## CsLuNiSe3 (P21/m)
r²SCAN+rVV10 results
EFG tensor eigenvalue Vzz for Cs: -7.87 ×10²¹ V/m²
electric field gradient asymmetry η at the cesium nucleus: 0.54
Cs quadrupolar coupling magnitude: 0.652 MHz
highest Cs NQR frequency: 0.136 MHz
EFG tensor eigenvalue Vzz for Lu: 5.79 ×10²¹ V/m²
electric field gradient asymmetry η at the lutetium nucleus: 0.23

## hexagonal Mg₁₄GaSb (P6̄m2, No. 187)
DFT-r2SCAN results
EFG tensor eigenvalue Vzz for Ga: 0.05 ×10²¹ V/m²
electric field gradient asymmetry η at the gallium nucleus: 0.00
Ga quadrupolar coupling magnitude: 0.206 MHz
highest Ga NQR frequency: 0.103 MHz
EFG tensor eigenvalue Vzz for Sb: 8.06 ×10²¹ V/m²
electric field gradient asymmetry η at the antimony nucleus: 0.00